First-principles data

Ca2Pd4AgSn3 (space group P-4m2) by r2SCAN → nearest-neighbour bond length d(Pd–Sn) 2.58 Å, nearest-neighbour bond length d(Pd–Ag) 2.72 Å, nearest-neighbour bond length d(Ca–Pd) 3.31 Å
Ba2Rh2Si (space group C2/c) by r2SCAN → nearest-neighbour bond length d(Rh–Si) 2.39 Å, nearest-neighbour bond length d(Ba–Rh) 3.25 Å
Ti₂MnRh₉ (space group No. 123) by r2SCAN → nearest-neighbour bond length d(Mn–Rh) 2.69 Å, NN Rh–Rh separation 2.69 Å, nearest-neighbour bond length d(Ti–Rh) 2.70 Å
Zr₂NbPt (space group No. 123) by r2SCAN → nearest-neighbour bond length d(Zr–Pt) 2.91 Å, nearest-neighbour bond length d(Zr–Nb) 2.94 Å
body-centered orthorhombic BeH₂ by r2SCAN → nearest-neighbour bond length d(Be–H) 1.43 Å
Ba₂Pd₄In₅ (space group No. 69) by r2SCAN → nearest-neighbour bond length d(Pd–In) 2.66 Å, nearest-neighbour bond length d(Ba–Pd) 3.58 Å
Mn₃(P₂O₇)₂ (space group No. 2) by r2SCAN+U → nearest-neighbour bond length d(P–O) 1.49 Å, nearest-neighbour bond length d(Mn–O) 1.89 Å
monoclinic La₂SiO₅ by r2SCAN → nearest-neighbour bond length d(Si–O) 1.61 Å, nearest-neighbour bond length d(La–O) 2.39 Å
C₁₅H₁₄N₂O₃ (space group No. 15) by r2SCAN+rVV10 → nearest-neighbour bond length d(C–H) 1.08 Å, nearest-neighbour bond length d(C–O) 1.21 Å, NN C–C separation 1.33 Å, nearest-neighbour bond length d(C–N) 1.40 Å
Sc₄ZnC₂Sb (space group No. 187) by r2SCAN → nearest-neighbour bond length d(Sc–C) 2.28 Å, nearest-neighbour bond length d(Sc–Zn) 2.99 Å, nearest-neighbour bond length d(Sc–Sb) 3.08 Å
TiGeSb (space group No. 129) by r2SCAN → NN Ge–Ge separation 2.62 Å, nearest-neighbour bond length d(Ti–Ge) 2.75 Å, nearest-neighbour bond length d(Ti–Sb) 2.85 Å
PbZrO3 (space group R-3c) by r2SCAN → nearest-neighbour bond length d(Zr–O) 2.10 Å, nearest-neighbour bond length d(Pb–O) 2.55 Å
Ni12ZnSi3 (space group P4/mmm) by r2SCAN → nearest-neighbour bond length d(Ni–Si) 2.41 Å, NN Ni–Ni separation 2.44 Å, nearest-neighbour bond length d(Ni–Zn) 2.46 Å
C₆H₆N₄NiS₂ (space group No. 19) by r2SCAN+rVV10 → nearest-neighbour bond length d(C–H) 1.09 Å, nearest-neighbour bond length d(C–N) 1.15 Å, nearest-neighbour bond length d(C–S) 1.63 Å, nearest-neighbour bond length d(Ni–N) 1.99 Å
ScMg₅ (space group No. 12) by r2SCAN → NN Mg–Mg separation 3.05 Å, nearest-neighbour bond length d(Sc–Mg) 3.11 Å
CoGe₄ (space group No. 139) by r2SCAN → nearest-neighbour bond length d(Co–Ge) 2.42 Å
KCaNiCl6 (space group C2) by r2SCAN+U+rVV10 → nearest-neighbour bond length d(Ni–Cl) 2.25 Å, nearest-neighbour bond length d(Ca–Cl) 2.65 Å, nearest-neighbour bond length d(K–Cl) 3.07 Å
Ca₃Rh(CN)₃ (space group No. 176) by r2SCAN → nearest-neighbour bond length d(C–N) 1.23 Å, nearest-neighbour bond length d(Rh–C) 1.89 Å, nearest-neighbour bond length d(Ca–N) 2.37 Å
Heusler Ru2MnGa (space group Fm-3m) by r2SCAN → nearest-neighbour bond length d(Ru–Ga) 2.58 Å, nearest-neighbour bond length d(Ru–Mn) 2.58 Å
Sr₂PtRuO₆ (space group No. 12) by r2SCAN → nearest-neighbour bond length d(Ru–O) 1.99 Å, nearest-neighbour bond length d(Pt–O) 2.05 Å, nearest-neighbour bond length d(Sr–O) 2.42 Å
Bi₂CdCoO₆ (space group No. 1) by r2SCAN+U → nearest-neighbour bond length d(Co–O) 2.08 Å, nearest-neighbour bond length d(Bi–O) 2.11 Å, nearest-neighbour bond length d(Cd–O) 2.22 Å
Ca₄TbO(BO₃)₃ (space group No. 8) by r2SCAN → nearest-neighbour bond length d(B–O) 1.37 Å, nearest-neighbour bond length d(Tb–O) 2.23 Å, nearest-neighbour bond length d(Ca–O) 2.31 Å
La3ZnAl2 (space group P4/mmm) by r2SCAN → nearest-neighbour bond length d(La–Zn) 3.26 Å, nearest-neighbour bond length d(La–Al) 3.28 Å
C₁₅H₁₅FN₂O₂ (space group No. 2) by r2SCAN+rVV10 → nearest-neighbour bond length d(H–N) 1.01 Å, nearest-neighbour bond length d(C–H) 1.08 Å, nearest-neighbour bond length d(C–N) 1.15 Å, nearest-neighbour bond length d(C–O) 1.23 Å, nearest-neighbour bond length d(C–F) 1.35 Å, NN C–C separation 1.37 Å